DFT results

* BBaFO4Ti (P1): DFT-r2SCAN total spin moment per formula unit 0.00 μB
* hexagonal AlCe3: PBE0 total spin moment per formula unit 4.2 μB